formula & space group & system & theory & result \\
\hline
Zn8TeSe7 & F-43m & at 300 K & r²SCAN & phononic part of the thermal conductivity 14 W/m·K; lattice thermal conductivity without isotope scattering 14 W/m·K; phonon thermal conductivity κ_ph in grains of size 100 nm 6.2 W/m·K; thermal diffusivity of the lattice 8.1 mm²/s; isochoric heat capacity Cv 1.68 MJ/(m³ K); specific-heat-weighted anharmonic phonon linewidth in percent of frequency 0.99 \\
La2MgPtO6 & P21/c & at 600 K & r²SCAN & phonon thermal conductivity along the a axis 2.8 W/m·K; κ_L,b 2.3 W/m·K; lattice thermal conductivity κ_l in the c direction 2.8 W/m·K \\